First-principles data

Compound; Symmetry; Theory; Cell volume V (hexagonal axes, 147 atoms) [Å³]
Zn9Ge8Ta2O30; R3, No. 146; r2SCAN; 1480